DFT results

Compound  Symmetry  Method  Result
intermetallic W3Pt6CoCu2  Cmmm, orthorhombic  EAM (force field)  unit cell volume 352.5 Å³; number of formula units Z 2; volume per atom 14.69 Å³
scandium indium aluminum nitride Sc2InAlN4  C2/m, monoclinic  PET-MAD-S 1.6 (machine-learned potential)  unit-cell volume 173.9 Å³; number of formula units Z 2
copper scandium selenide Cu3ScSe3  R-3, rhombohedral  r2SCAN  volume of the unit cell (hexagonal axes, Z = 6) 774.9 Å³
intermetallic PdPt3  I4/mmm, tetragonal  r2SCAN  cell volume V 121.6 Å³; number of formula units Z 2